Simulation summary

C3Na2O2 (C2/c) / r2SCAN / 1D u_rms(Na) at 0 K 0.071 Å / 1D u_rms(C) at 0 K 0.069 Å / 1D u_rms(O) at 0 K 0.070 Å
hexagonal Mn2P / r2SCAN / 1D u_rms(Mn) at 0 K 0.041 Å / 1D u_rms(P) at 0 K 0.045 Å
As4Cd2GeSn (I-4) / r2SCAN+rVV10 / 1D u_rms(Cd) at 0 K 0.047 Å / 1D u_rms(Sn) at 0 K 0.039 Å / 1D u_rms(Ge) at 0 K 0.042 Å / 1D u_rms(As) at 0 K 0.043 Å
Na2O5Si2 (Pbcn) / r2SCAN / 1D u_rms(Na) at 0 K 0.064 Å / 1D u_rms(Si) at 0 K 0.043 Å / 1D u_rms(O) at 0 K 0.062 Å
Sc3Ni4Si4 (Immm) / r2SCAN / 1D u_rms(Sc) at 0 K 0.044 Å / 1D u_rms(Ni) at 0 K 0.041 Å / 1D u_rms(Si) at 0 K 0.046 Å
F2OPb2 (P42/nmc) / r2SCAN / 1D u_rms(Pb) at 0 K 0.035 Å / 1D u_rms(O) at 0 K 0.061 Å / 1D u_rms(F) at 0 K 0.077 Å
2H-Te2W (P63/mmc) / r2SCAN+rVV10 / 1D u_rms(W) at 0 K 0.030 Å / 1D u_rms(Te) at 0 K 0.034 Å
EuI3Rb (Cmcm) / r2SCAN+rVV10 / 1D u_rms(Rb) at 0 K 0.060 Å / 1D u_rms(Eu) at 0 K 0.044 Å / 1D u_rms(I) at 0 K 0.052 Å
AsSb3Zr5 (P63/mcm) / r2SCAN / 1D u_rms(Zr) at 0 K 0.038 Å / 1D u_rms(Sb) at 0 K 0.034 Å / 1D u_rms(As) at 0 K 0.039 Å
HSeY (P-6m2) / r2SCAN / 1D u_rms(Y) at 0 K 0.036 Å / 1D u_rms(H) at 0 K 0.132 Å / 1D u_rms(Se) at 0 K 0.039 Å
AlGeP (P3m1) / r2SCAN / 1D u_rms(Al) at 0 K 0.051 Å / 1D u_rms(Ge) at 0 K 0.040 Å / 1D u_rms(P) at 0 K 0.048 Å
Co2GeMn (Fm-3m) / r2SCAN / 1D u_rms(Co) at 0 K 0.038 Å / 1D u_rms(Mn) at 0 K 0.038 Å / 1D u_rms(Ge) at 0 K 0.036 Å
Ag2FeSe4Sn (Pmn21) / r2SCAN+rVV10 / 1D u_rms(Ag) at 0 K 0.056 Å / 1D u_rms(Fe) at 0 K 0.051 Å / 1D u_rms(Sn) at 0 K 0.042 Å / 1D u_rms(Se) at 0 K 0.048 Å
A-site-ordered perovskite Cu3Fe4O12Tb / r2SCAN+U / 1D u_rms(Tb) at 0 K 0.035 Å / 1D u_rms(Cu) at 0 K 0.036 Å / 1D u_rms(Fe) at 0 K 0.038 Å / 1D u_rms(O) at 0 K 0.054 Å
GaLaTe2 (P21/m) / r2SCAN+rVV10 / 1D u_rms(La) at 0 K 0.037 Å / 1D u_rms(Ga) at 0 K 0.057 Å / 1D u_rms(Te) at 0 K 0.039 Å